Q: What does PBE give for BaSrHf2O6 in Cmmm?
A: The unit-cell volume is 288.2 Å³, the number of formula units Z is 2 and the volume per atom is 14.41 Å³.

Q: What does SOGGA give for PbHg2ZnTe4 in R3m?
A: The unit-cell volume (hexagonal axes, 24 atoms) is 835.6 Å³.

Q: What does r2SCAN+U give for magnesium molybdate (MgMoO<sub>4</sub>) in C2/m, no. 12?
A: The unit-cell volume (Z = 4) is 460.3 Å³.

Task: estimate the revPBE+U result for tetragonal barium metatitanate in P4mm, no. 99.
Answer: unit-cell volume (5 atoms) 68.84 Å³ and volume per atom 13.77 Å³

Task: estimate the r2SCAN result for YIn<sub>2</sub>GaN<sub>4</sub> in I4/mmm, no. 139.
Answer: unit-cell volume (16 atoms) 199.5 Å³

Q: What does TPSS give for Ni<sub>2</sub>Al in Fd-3m, no. 227?
A: The unit-cell volume (24 atoms) is 285.3 Å³ and the volume per atom is 11.89 Å³.

Q: What does r2SCAN give for Ba<sub>2</sub>Fe<sub>4</sub>CP<sub>3</sub> in Amm2, no. 38?
A: The unit-cell volume (Z = 2) is 357.0 Å³.

Q: What does r2SCAN give for Ga7B3 in R-3m?
A: The unit-cell volume (hexagonal axes, 240 atoms) is 4068 Å³.

Q: What does MACE-MPA-0 (machine-learned potential) give for TiSnS<sub>4</sub> in Cmmm, no. 65?
A: The unit-cell volume (12 atoms) is 258.3 Å³.

Task: estimate the r2SCAN result for FeAlF<sub>5</sub> in Immm, no. 71.
Answer: unit-cell volume (Z = 2) 164.2 Å³

Task: estimate the r2SCAN result for SrPt<sub>2</sub>In<sub>2</sub> in I4/mmm, no. 139.
Answer: unit-cell volume 231.3 Å³ and number of atoms in the cell 10

Task: estimate the PBEsol result for Ti2Ru in P4/mmm.
Answer: unit-cell volume (6 atoms) 89.37 Å³

Task: estimate the r2SCAN result for PdCu<sub>3</sub> in Pmm2, no. 25.
Answer: unit-cell volume (4 atoms) 49.88 Å³

Q: What does r2SCAN+rVV10 give for Y<sub>2</sub>SbTe in P4/mmm, no. 123?
A: The unit-cell volume is 116.7 Å³ and the number of atoms in the cell is 4.

Q: What does SevenNet-l3i5 (machine-learned potential) give for B2 CaCd in Pm-3m, no. 221?
A: The unit-cell volume (2 atoms) is 57.60 Å³.

Q: What does r2SCAN give for Cd3S2Se in Cm?
A: The unit-cell volume is 636.3 Å³ and the number of atoms in the cell is 24.

Task: estimate the r2SCAN result for K3Na2OsO6 in C2/m.
Answer: unit-cell volume 342.2 Å³, number of formula units Z 2 and volume per atom 14.26 Å³

Q: What does HSE06+D3 give for Zn2TeSe in P-4m2?
A: The unit-cell volume is 99.16 Å³ and the number of formula units Z is 1.

Q: What does PBEsol give for LaW<sub>2</sub>SiGeC in P4mm, no. 99?
A: The unit-cell volume (6 atoms) is 97.92 Å³.

Task: estimate the SevenNet-0 (machine-learned potential) result for Al<sub>3</sub>Ga<sub>3</sub>As<sub>4</sub>Sb<sub>2</sub> in Cm, no. 8.
Answer: unit-cell volume 613.9 Å³ and number of atoms in the cell 24

Q: What does r2SCAN give for nickel trialuminide (NiAl<sub>3</sub>) in Cmcm, no. 63?
A: The unit-cell volume (16 atoms) is 230.8 Å³ and the volume per atom is 14.43 Å³.

Task: estimate the r2SCAN+D3(BJ) result for VTeSe4 in P-1.
Answer: unit-cell volume 293.1 Å³, number of formula units Z 2 and volume per atom 24.42 Å³

Task: estimate the r2SCAN+SOC result for Cd3ZnIn2 in P4/mmm.
Answer: unit-cell volume (6 atoms) 131.1 Å³ and volume per atom 21.86 Å³

Q: What does PET-MAD-S 1.6+D3(BJ) (machine-learned potential) give for BiSbSe<sub>3</sub> in R3m, no. 160?
A: The unit-cell volume (hexagonal axes, 15 atoms) is 418.3 Å³.